Formula  Space group  System  Functional  Remark  Result  observed
Fm$\bar{3}$m ZrO$_{2}$ (111) on R$\bar{3}$ Ba$_{2}$BiSbO$_{6}$ (0001)  -  -  r²SCAN+rVV10 with HSE06 band edges  -  valence offset (film less substrate) -4.07 eV; conduction offset (film less substrate) -1.78 eV  -
ordered TiPdAgIn$_{0.5}$Al$_{0.5}$  P$\bar{4}$m2  -  DFT (r2SCAN)  -  resistivity times mean free path along worst axis 28.2 ×10⁻¹⁶ Ω m²  -
KPO3  P21/c  Na on K's site, site 4e at 0.23 0.08 0.88, in the growth that favours it most  r²SCAN with HSE06 band edges  -  formation energy with Fermi level at valence band top (charge 0) 0.06 eV  -
h-tungsten(VI) oxide  P6$_{3}$/mcm  -  DFT (r2SCAN)  -  cohesive energy with spin-orbit coupling 6.31 eV/atom  WO3 (P21/c): cohesive energy = 2439.8 kJ/mol (atomisation enthalpy at 298 K)
Nb3WSe8  Cm  -  r²SCAN+rVV10  -  exfoliation energy 23.6 meV/Å²; exfoliation energy without the dispersion term 5.22 meV/Å²  -
cadmium germanium phosphide chalcopyrite  -  temperature: 300  hybrid DFT (HSE06)  -  lattice thermal conductivity along c at 300 K by the Boltzmann equation in HSE06 15.56 W/(m K)  thermal conductivity = 11 W/(m K) (chalcopyrite, 300 K)
MoTaCuO$_{6}$  P2$_{1}$  -  DFT (r2SCAN)  -  bulk modulus 141 GPa  -
C$_{12}$H$_{16}$CoN$_{2}$O$_{8}$  Imm2  -  hybrid DFT (HSE06)  -  computed least direct gap 3.51 eV  -
SrGa4O7  C2/c  -  DFT (r2SCAN)  -  electron Frohlich coupling 2.23; electron polaron binding 117 meV; electron polaron mass 0.57 m_e; hole Frohlich coupling 8.16; mean longitudinal polar phonon 51 meV  -
RbBS$_{3}$  P2$_{1}$/c  O replacing S ($\mathrm{O_{S}}$), Wyckoff position 4e at (0.06, 0.7, 0.87)  r²SCAN with HSE06 band edges  further charges may be stable  unpaired electrons (charge +1) 1; unpaired electrons (charge 0) 0.00  -
M'-yttrium tantalate  P2/c  Ti replacing Ta ($\mathrm{Ti_{Ta}}$)  r²SCAN with HSE06 band edges  further charges may be stable  emission width at 300 K (electron capture at charge 0) 0.65 eV  -
Ni$_{3}$Ge$_{4}$  R$\bar{3}$m  -  DFT (r2SCAN)  -  density 7.727 g/cm³; mean distance to the nearest neighbour 2.393 Å; lattice constant a 3.748 Å; lattice constant c 24.73 Å; mean distance from the Ni site to its 8 nearest neighbours 2.437 Å  -
NiRuGe4  I4/mcm  -  DFT (r2SCAN)  -  reflectance (450 nm) 47 %; reflectance (550 nm) 44 %; reflectance (633 nm) 46 %; reflectance (650 nm) 47 %  -
NiAl6TiO12  R-3  (01-12) surface  DFT (r2SCAN)  -  surface ionization energy 7.1 eV  -
Cr$_{2}$GaNa$_{3}$S$_{6}$  C2/m  -  DFT (r2SCAN)  -  electron density of states mass 5.8 m_e; effective density of conduction states at 300 K 3.5e+20 per cm³; distance to the next conduction band of its spin 0.00 eV; hole mass 2.0 m_e; hole density of states mass 3.1 m_e; effective density of valence states at 300 K 1.4e+20 per cm³  -
YbRhB4  Pbam  -  DFT (r2SCAN)  -  mean interband ε2 from 800 to 2500 nm 29  -